Calculated properties

## ScB$_{2}$C$_{2}$ (space group P4/mbm, No. 127)
PBEsol results
frequency of the lowest Γ-point optical mode (negative values denote imaginary frequencies): 185.6 cm^-1
isotropically averaged linear thermal expansion coefficient (TEC) at 300 K: 6.476 ppm/K
Grüneisen constant γ at 300 K: 1.210
C$_{p}$ at 300 K: 71.45 J/(mol K)
298.15 K entropy: 57.60 J/(mol K)

## ordered Ba$_{0.875}$Sr$_{0.125}$ (space group Cmmm, No. 65)
PBEsol, quasi-harmonic to first order, at constant pressure, with the electrons' part, if any results
PBEsol specific heat at constant pressure at 300 K: 26.0 J/(mol K)

## ThCr2Si2-type ScCo$_{2}$Si$_{2}$, element: Sc
r²SCAN+rVV10, harmonic results
ω$_{upper}$/ω$_{lower}$ of the lowest phonon gap (r2SCAN, 1 if none): 1.3
DFT-r2SCAN zero point energy: 53.3 meV/atom
phonon entropy at 298 K calculated with r2SCAN: 106.0 J/(mol K)
Sc phonon band center from r2SCAN: 189 cm^-1
mean force constant of Sc (r2SCAN): 99 N/m
square root of the one-axis MSD of scandium atoms at 0 K calculated with the r²SCAN functional: 0.0455 angstrom

## Ca$_{2}$RhAg$_{3}$ (space group R$\bar{3}$m, No. 166)
PET-OMAD, quasi-harmonic to first order, at constant pressure (on a structure that the potential relaxed and DFT didn't) results
constant-pressure heat capacity at 300 K from a machine-learning potential: 148.2 J/(mol K)